Calculated properties

DFT-r2SCAN run on Ca2Au6Sn3 (P-62m) finished: energy above hull = 85 meV/atom, cohesive energy = 3.55 eV/atom, states at Fermi level = 0.36 per eV per atom, unenhanced Sommerfeld coefficient = 9.2 mJ/(mol K²), density = 10.43 g/cm³, formation energy with spin-orbit coupling = -0.418 eV/atom
DFT-r2SCAN run on Ni₂TiGe (P6₃/mmc, No. 194) finished: energy above hull = 44 meV/atom, cohesive energy = 5.01 eV/atom, states at Fermi level = 0.80 per eV per atom, unenhanced Sommerfeld coefficient = 7.56 mJ/(mol K²), density = 7.65 g/cm³